## BiMoO4 (I-4m2, No. 119)
r2SCAN+rVV10 results
V/N: 15.3 Å^3/atom

## PtAu4 (Cmmm, No. 65)
r2SCAN meta-GGA results
real part ε1 of the complex permittivity for 633 nm light: -7.2
imaginary part of the dielectric constant at a wavelength of 633 nm: 14

## HfZr2TiO8 (Cmm2, No. 35)
evGW0@r2SCAN results
calculated energy band gap: 4.77 eV

## ZrGeTe (P4/nmm, No. 129)
r2SCAN meta-GGA results
ε2 at 3 eV excluding the intraband (Drude) term: 13
ε2 at 5 eV excluding the intraband (Drude) term: 12

## fluorite ceric oxide, O vacancy defect (VO)
HSE06 hybrid DFT results
remark: shallow levels aren't counted
max. stable charge state: 2 e

## C4H4BrN2NaO3 (C2/c), F on O's site, site 8f at 0.15 0.36 0.86
DD-RSH-CAM results
(+/0) donor level above the valence band: 3.02 eV
(+/0) donor level below the conduction band: 3.75 eV
(0/-) acceptor level above the valence band: 3.30 eV
(0/-) acceptor level below the conduction band: 3.48 eV

## SiGe3 (Imm2, No. 44)
DFT-LDA results
highest Γ-point phonon frequency of the simulation cell: 399.0 1/cm

## YHSe (P-6m2, No. 187)
r2SCAN meta-GGA results
me* (DOS): 0.30 mₑ
NC (300 K): 4.2e+18 cm⁻³
energy separation between the two lowest conduction bands: 1.74 eV
hole effective mass: 0.26 mₑ
density-of-states mass md* for holes: 0.32 mₑ
NV (300 K): 4.6e+18 cm⁻³